DFT results

- MgBeTe2 (P-4m2): r²SCAN and r²SCAN+rVV10 frequency of the highest polar LO mode 468 1/cm